DFT results

## Hg3BeTe4 (I-42m, No. 121), absolute temperature 300 K
r²SCAN+rVV10 results
frequency below which heat is carried in 100 nm grains (50%): 25 cm-1
frequency below which heat is carried in 100 nm grains (90%): 66 cm-1

## Ba2UCrO6 (P4/mmm, No. 123), P4/mmm-type order, 67% pairs of dissimilar atoms
PBEsol results
largest spin moment on one atom: 2.677 μB
energy relative to the Fm-3m order: 74.78 meV/atom